formula	symmetry	theory	result
HgSiSe3	C2221	r2SCAN meta-GGA	unit cell volume 554.2 Å³; number of formula units Z 4
Al2Ag6Ni3Ir	P3m1	DFT (PBEsol)	unit cell volume (12 atoms) 173.9 Å³
Bi4GeSe7	P-3m1	r2SCAN+rVV10	unit cell volume (12 atoms) 335.4 Å³
Sr2Cs2STe2	C2/m	PET-MAD-S 1.6 (machine-learned potential)	unit cell volume 647.5 Å³; number of formula units Z 2